First-principles data

## CaHgC4N4S4 in I-4
r2SCAN results
remark: doubtful: two programs disagree under PBEsol
harmonic average of the effective mass of holes over crystal directions: 3.326 m_e

## InAl5P6 in R3
LDA results
harmonic average of the effective mass of holes over crystal directions: 0.391 m_e

## BaSc2B2O7 in Cmcm
r2SCAN+rVV10 results
harmonic average of the effective mass of holes over crystal directions: 2.387 m_e

## CS14 in R-3m, at 1 GPa
r2SCAN+rVV10 results
harmonic average of the effective mass of holes over crystal directions: 2.403 m_e

## Sr2Pb2Ge2Sb3As in Cm
HLE16 results
harmonic average of the effective mass of holes over crystal directions: 0.415 m_e

## MgSnZn2Te4 in I-4
r2SCAN results
harmonic average of the effective mass of holes over crystal directions: 0.611 m_e

## BiAlBr6 in R-3
TASK results
remark: doubtful
harmonic average of the effective mass of holes over crystal directions: 1.244 m_e

## Zn7S2Te5 in R3m
PBEsol results
harmonic average of the effective mass of holes over crystal directions: 0.213 m_e
Hill-averaged shear modulus GH: 25.47 GPa
Hill Young's modulus EH: 66.20 GPa
C11: 93.33 GPa
C12: 36.98 GPa

## ScAl3B2N6 in P3m1, at 10 GPa
PBEsol results
harmonic average of the effective mass of holes over crystal directions: 0.893 m_e

## C22H12S2 in P21, at 4 GPa
r2SCAN+D3(BJ) results
harmonic average of the effective mass of holes over crystal directions: 1.759 m_e

## Cd3Pb2STe4 in R3m
r2SCAN results
harmonic average of the effective mass of holes over crystal directions: 0.376 m_e

## RbRhSe2 in R3m
rev-vdW-DF2 results
harmonic average of the effective mass of holes over crystal directions: 1.262 m_e

## Sc4Ga3N7 in Immm
PBEsol results
harmonic average of the effective mass of holes over crystal directions: 0.501 m_e
Hill-averaged shear modulus GH: 114.0 GPa
Hill Young's modulus EH: 290.8 GPa
Poisson's ratio νH in the Hill approximation: 0.275
aggregate compressional wave velocity VP: 8.152 km s⁻¹

## TiSiO4 (titanium orthosilicate) in P63mc
HSE06 results
remark: doubtful
harmonic average of the effective mass of holes over crystal directions: 1.705 m_e

## Mg5SSe4 in Immm
PBEsol+D3(BJ) results
harmonic average of the effective mass of holes over crystal directions: 0.632 m_e

## MgIn2Se2S2 in C2
WC results
harmonic average of the effective mass of holes over crystal directions: 0.439 m_e

## brookite titanium dioxide, +2.25% shear strain between [010] and [001]
r2SCAN results
harmonic average of the effective mass of holes over crystal directions: 1.520 m_e
strain energy per atom: 1.678 meV atom⁻¹
stress in shear: 2.201 GPa
experiment: unstrained TiO2 (anatase, I41/amd): hole mass 0.8 m_e (298 K)

## C2HgN2Se2 in C2/m, at 1 GPa
rev-vdW-DF2 results
harmonic average of the effective mass of holes over crystal directions: 0.877 m_e

## ZrSi2C3 in P3m1
PBEsol results
remark: doubtful
harmonic average of the effective mass of holes over crystal directions: 0.845 m_e

## Cu2InBSe4 in I-4
PBEsol results
harmonic average of the effective mass of holes over crystal directions: 0.190 m_e
Hill-averaged shear modulus GH: 31.14 GPa
Hill Young's modulus EH: 82.38 GPa
C11: 104.4 GPa
C12: 60.99 GPa

## ZnGa2S4 in P-3m1, at 8 GPa
r2SCAN+D3(BJ) results
harmonic average of the effective mass of holes over crystal directions: 0.586 m_e

## BaPtS6 in P-1
HSE06 results
remark: doubtful
harmonic average of the effective mass of holes over crystal directions: 1.149 m_e

## ordered Sn0.5Si0.5O2 in C2221
r2SCAN results
remark: doubtful
harmonic average of the effective mass of holes over crystal directions: 3.892 m_e

## CdI2-type hafnium diselenide
optB88-vdW results
harmonic average of the effective mass of holes over crystal directions: 0.471 m_e